First-principles data

TlKS$_3$ (space group Cmc2$_1$) was studied in r2SCAN+rVV10, where its effective mass of electrons equals 0.40 m0.
GaRu$_5$Hf$_4$ (space group P4/mmm) was studied in MACE-MPA-0 (machine-learned potential), where its K$_0$ equals 201 GPa.
RbLaP4O12 (space group P21) was studied in r²SCAN, where its cell volume per atom equals 14.4 Å³/atom.
Within r²SCAN, CsInHfF6 (space group P312) is found to have a convex hull distance ΔE$_{hull}$ of 82 meV atom⁻¹, an atomization energy per atom of 4.98 eV per atom, a ρ of 4.25 g/cm3 and a formation energy per atom including spin-orbit coupling of -3.341 eV per atom.